DFT results

Nb (space group Im-3m) by GFN1-xTB (tight binding) → unit-cell volume 38.21 Å³, number of atoms in the cell 2, volume per atom 19.11 Å³
FeCl<sub>2</sub> (space group R-3m) by rev-vdW-DF2 → unit cell volume (hexagonal axes, Z = 3) 183.0 Å³